1. TiPdNiGa (space group F-43m): LDA cell volume 211.2 Å³, number of atoms in the cell 16, volume per atom 13.20 Å³
2. SiGeC2 (space group P3m1): GGA-PBEsol cell volume 177.6 Å³, number of formula units Z 4
3. CsNaPtBi2 (space group Cmcm): r2SCAN+rVV10 unit cell volume 657.0 Å³, number of formula units Z 4, volume per atom 32.85 Å³
4. Li8Zn2As2Se3 (space group R-3m): r2SCAN+rVV10 volume of the conventional unit cell (hexagonal axes) 788.4 Å³, number of atoms in the cell 45
5. NaBi2 (space group Fd-3m): r2SCAN+rVV10 cell volume (Z = 8) 814.9 Å³
6. V4Co2Ir3 (space group C2/m): r²SCAN conventional cell volume (Z = 2) 233.6 Å³, volume per atom 12.98 Å³
7. GaVS2 (space group P-6m2): r²SCAN cell volume V (4 atoms) 69.20 Å³
8. Na4LiVI8 (space group Cmmm): r2SCAN+U+rVV10 volume of the conventional unit cell (Z = 2) 973.3 Å³